First-principles data

r²SCAN gives Pt5Ag4 [I4/mmm] an unscreened Drude ħω_p of 5.18 eV, a minimum unscreened plasma energy over polarizations of 4.84 eV, an energy of the lowest plasmon mode of 22.98 eV, a −ε1/ε2 at 633 nm of 0.79, a solar absorptance of an opaque sample of 28 % and a T_vis of a 10 nm film of 27 %.
r²SCAN predicts that CaPd4AlSn2 [#166] has a Ca-site Vzz of -0.61 ×10²¹ V/m², a η of the EFG at Ca of 0.00, a Ca quadrupolar coupling constant CQ (absolute value) of 0.606 MHz, a highest nuclear quadrupole resonance frequency of calcium of 0.130 MHz, an Al-site Vzz of -1.16 ×10²¹ V/m² and a η of the EFG at Al of 0.00.
r²SCAN+rVV10 predicts that Bi3In3S8 [#166] has a bulk elastic modulus of 61 GPa.
r²SCAN+U shifted to the HSE06 gap predicts that Li2Mn3RhO8 [#12] has a refractive index extrapolated to infinite wavelength of 2.32, an ion-clamped dielectric constant of 5.37, a n at 589 nm of 2.48, a long-wavelength refractive-index anisotropy of 0.098, a refractive-index anisotropy at 589 nm of 0.126 and a direct absorption edge (α = 1 μm⁻¹) of 2.47 eV.
r²SCAN predicts that YGa2 [P6/mmm] has an unscreened Drude ħω_p of 4.77 eV, a minimum unscreened plasma energy over polarizations of 4.18 eV, an energy of the lowest plasmon mode of 14.08 eV, a solar absorptance of an opaque sample of 50 %, a T_vis of a 10 nm film of 26 % and a spectral width of the hyperbolic regime of 0.00 eV.
r²SCAN predicts that Mn3Fe3Ge2 [#187] has an atomic volume of 13.0 Å3/atom.
r²SCAN+rVV10, against HSE06's band edges gives P on S's site in As2S3 [Pmn21] a donor transition level below the conduction band minimum of 1.70 eV, an acceptor transition level of the dopant relative to the valence-band maximum of 1.75 eV and a distance of the deepest charge transition level from the closer band edge of 1.23 eV.
HSE gives Li2PbF6 [#162] a CBM effective mass of 0.86 mₑ.
r²SCAN gives LaRh4O8 [#12] a μ0M of 0.064 T and a spin polarisation at the Fermi level of -99 %.
r²SCAN predicts that BiIr4S8 [#12] has an average QTAIM charge of Bi of 0.94 e, an average QTAIM charge of Ir of 0.61 e and an average QTAIM charge of S of -0.42 e.
r²SCAN gives La2PdCu [#38] a spectral width of the hyperbolic regime of 0.00 eV and a mean imaginary part of the interband dielectric function from 800 to 2500 nm of 34.
r²SCAN gives Ba2Mg4AgGe3 [#115] a Ba-site Vzz of -4.07 ×10²¹ V/m², a η of the EFG at Ba of 0.87, a Ba quadrupolar coupling constant CQ (absolute value) of 23.3 MHz, a highest nuclear quadrupole resonance frequency of barium of 13.0 MHz, an Ag-site Vzz of 12.7 ×10²¹ V/m² and a η of the EFG at Ag of 0.00.